Simulation summary

According to Boltzmann equation in PET-MAD, on a structure that the potential relaxed and DFT didn't, MgW6O12 [R-3, rhombohedral] (temperature: 300, grain: 50) has a mean lattice thermal conductivity in grains of 50 nm at 300 K by the Boltzmann equation in a learned potential of 4.49 W/(m K).